Calculated properties

| crystal | space group | method | reflectivity (450 nm) [%] | reflectivity (550 nm) [%] | reflectivity (633 nm) [%] | reflectivity (650 nm) [%] |
|---|---|---|---|---|---|---|
| Sc2Zn16Al | R3m | r2SCAN meta-GGA | 66 | 60 | 59 | 59 |